First-principles data

| crystal | space group | measured | method | remark | result |
|---|---|---|---|---|---|
| InIrBr₆ | C2, No. 5 | - | r2SCAN+rVV10 | - | EFG tensor eigenvalue Vzz for In 3.13 ×10²¹ V/m²; In quadrupolar asymmetry parameter ηQ 0.22; magnitude of the In quadrupole coupling constant 58.4 MHz; highest NQR transition frequency for In 9.70 MHz |
| LiPbYCl₆ | P3̄1c, No. 163 | - | r2SCAN+rVV10 | - | formation energy relative to the convex hull 24 meV atom⁻¹; cohesive energy per atom 4.02 eV per atom; crystallographic density Dx 3.60 g/cm³; formation energy E_f calculated with spin–orbit coupling (SOC) -2.102 eV per atom |
| RbF(100) (Fm3̄m)/PbTiO₃(100) (P4mm) | - | - | r2SCAN+rVV10 | - | work of separation W_sep 1.69 J/m²; closest atomic contact across the interface 2.07 Å; interfacial dipole -2.40 eV |
| Mg₄Zn₄S₇Se | P3m1, No. 156 | - | r2SCAN | - | orientationally averaged effective hole mass (harmonic average) 0.699 m_e |
| BaYAgTe₃ | Cmcm, No. 63 | - | r2SCAN+rVV10 | without LO-TO splitting | highest Γ-point phonon frequency 164 cm^-1 |
| SrCu2GeS4 | P3221 | SrCu2GeS4 (trigonal): density = 4 g/cm³ (directly measured, not X-ray) | r2SCAN | - | formation energy relative to the convex hull 0.0 meV atom⁻¹; cohesive energy per atom 4.10 eV per atom; crystallographic density Dx 4.17 g/cm³ |
| Ag2PbP2O7 | P-1 | - | r2SCAN | - | crystallographic density Dx 5.93 g/cm³; energy above the convex hull of competing phases 4 meV atom⁻¹; cohesive energy per atom 4.68 eV per atom |
| LiScMn3Si8B48 | Pm | - | r2SCAN | - | net spin moment 0.21 μB/atom |